DFT results

With Boltzmann equation in the hybrid HSE06, we obtain for CuGa5Se8 (P-42m) an off-diagonal share of the lattice thermal conductivity at 300 K in an HSE06 BTE calculation of 2.18 %, a κL,max/κL,min at 300 K (HSE06, BTE) of 1.77, a phonon thermal conductivity κph at 300 K in the direction of poorest heat conduction, calculated with HSE06 of 3.96 W/(m·K), an avg. phonon linewidth/frequency (300 K, BTE, HSE06) of 1.03 % and a direction-averaged lattice thermal conductivity κ_lat at 300 K from the HSE06 phonon BTE of 5.99 W/(m·K). With r2SCAN+D3(BJ), we obtain for C10H24Cu2N4O8 (P-1) (remark: not the ground state) a lowest optical phonon frequency at Γ (imaginary shown as negative) of 54.57 1/cm. Calculations on C10H18N4O2 (No. 18) with r2SCAN+rVV10 shifted to the HSE06 gap yield a long-wavelength index of refraction of 1.64, a high-frequency relative permittivity of 2.69, a refractive index at 589 nm of 1.66, a long-wavelength refractive-index anisotropy of 0.035, a refractive-index anisotropy at 589 nm of 0.037 and an Abbe coefficient of 59. Calculations on Ba2ScAuS6 (No. 225) with r2SCAN meta-GGA yield a volume of 24.0 Å^3/atom.